DFT results

HSE06 gives Al5PtCo2 in I4/mmm a formation energy of -0.49 eV/atom. HSE06 gives Zr2FePtSb2 in I-42d a calculated least direct gap of 1.75 eV, a calculated band gap with spin-orbit coupling of 1.55 eV and a calculated least direct gap with spin-orbit coupling of 1.70 eV. HSE06 gives rubidium nickel ruthenium chloride (RbNiRuCl₆) in P312, #149 a calculated least direct gap of 2.12 eV. r2SCAN predicts that Mg₂ZnTeO₆ in R3, #146 (remark: signs depend on the cell's orientation) has an electrons' part of the Pockels coefficient (r33) of 0.80 pm/V, an electrons' part of the Pockels coefficient (r13) of 0.29 pm/V, an electrons' part of the Pockels coefficient (r11) of -0.41 pm/V, an electrons' part of the Pockels coefficient (r51) of 0.29 pm/V, an electrons' part of the Pockels coefficient (r41) of 0.00 pm/V and an electrons' part of the Pockels coefficient (r22) of -0.21 pm/V. WC gives a substitutional Ta impurity at the Zn site in wurtzite ZnSe (12.5% Ta-doped) a net spin moment of the cell of 2.966 μB and a largest spin moment on one atom of 1.548 μB. r2SCAN shifted to the HSE06 gap gives strontium yttrium iridium oxide (Sr₃YIrO₆) in R3̄c, #167 a refractive index at 589 nm (across c) of 2.07 and a refractive index at 589 nm (along c) of 2.23. r2SCAN+SOC predicts that intermetallic MgHf₂Ir in Fm3̄m, #225 has a formation energy of -0.39 eV/atom. r2SCAN gives Al₄CO₄ in Cc, #9 a calculated band gap of 4.17 eV. r2SCAN predicts that RbZn₂P₃O₁₀ in C2/c, #15 has an energy above hull of 0.0 meV/atom, a cohesive energy of 4.92 eV/atom and a density of 3.16 g/cm³. r2SCAN gives KSbO₂ in C2/c, #15 an elastic constant (C11) of 57.8 GPa, an elastic constant (C12) of 19.4 GPa, an elastic constant (C13) of 36.4 GPa, an elastic constant (C22) of 23.7 GPa, an elastic constant (C23) of 23.0 GPa and an elastic constant (C33) of 110 GPa. HSE06 gives the (110) surface of tin germanide (SnGe₂) in Imma, #74 (8.0 Å layer with hydrogen surface passivation) a calculated band gap of 1.95 eV. PBEsol gives CsK₄CuO₂Se in P4/mmm, #123 (remark: doubtful) a static dielectric constant of 9.0. r2SCAN+rVV10 predicts that GaN(0001)A [P6₃mc]/MoS₂(0001) [R3m] has a work of separation of 0.630 J/m², a shortest distance across of 1.59 Å and an interface dipole of -0.158 eV. r2SCAN predicts that calcium copper nitride (Ca₂CuN) in Cmcm, #63 has an elastic constant (C44) of 26.3 GPa, an elastic constant (C55) of 31.2 GPa and an elastic constant (C66) of 33.0 GPa. PBEsol predicts that intermetallic Cu₅Sn in C2/m, #12 has a density of states within about 0.2 eV of the Fermi level of 0.267 states/eV per atom. r2SCAN with spin–orbit coupling predicts that ScAlCO in R3̄m, #166 (remark: The undoped crystal's own electrons and holes change the coefficient by 10 μV/K or more up to 10¹⁸ per cm³ at 600 K and up to 10¹⁹ at 900 K, and the second set's often at heavier doping and lower temperature too. Those values hang on the gap, and on giving electrons and holes the same relaxation time. r2SCAN usually makes a gap too narrow. HSE06 gives these bands a gap of 1.18 eV) has a undoped carriers of each sign (300 K) of 3.2e+14 per cm³, a undoped carriers of each sign (600 K) of 3.5e+17 per cm³ and a undoped carriers of each sign (900 K) of 4.6e+18 per cm³. PBEsol gives Na2ScInCl6 in R3 (R3 order with 100% unlike pairs) a lattice constant a of 6.956 Å, a lattice constant c of 18.99 Å, a density of 2.619 g/cm³ and a mean distance to the nearest neighbour of 2.591 Å. HSE06 with spin–orbit coupling predicts that calcium bismuth copper sulfide (CaBiCuS₃) in P2₁/m, #11 has a undoped Seebeck coefficient with scattering by density of states (600 K) of -687 μV/K and a undoped Seebeck coefficient with scattering by density of states (900 K) of -383 μV/K. r2SCAN predicts that calcium niobium sulfide (CaNb₂S₆) in C2/m, #12 has a calculated smallest direct gap of 1.353 eV. r2SCAN predicts that barium aluminum nitride (Ba₃Al₂N₄) in Pnna, #52 (at a temperature of 300 K) has a frequency below which heat is carried in 100 nm grains (50%) of 228 cm-1 and a frequency below which heat is carried in 100 nm grains (90%) of 440 cm-1. r2SCAN predicts that intermetallic HfNi₃Pt₄ in I4/mmm, #139 has a magnetisation of 0.28 T and a spin polarisation at Fermi level of -58 %. r2SCAN+U gives alpha-Ni₂P₂O₇ a formation energy of -2.10 eV/atom. HSE06 predicts that p-type transport in KTbGeS₄ in P2₁, #4 has a highest power factor over relaxation time (300 K) of 11 ×10¹⁰ W/(m K² s), a highest power factor over relaxation time (600 K) of 19 ×10¹⁰ W/(m K² s) and a highest power factor over relaxation time (900 K) of 26 ×10¹⁰ W/(m K² s). r2SCAN gives rubidium beryllium indium fluoride (RbBeInF₆) in P2₁/m, #11 an electron mass (along b) of 0.57 m_e, an electron mass (at 13° from the normal to the ab plane) of 0.80 m_e and an electron mass (at 13° from a) of 0.92 m_e.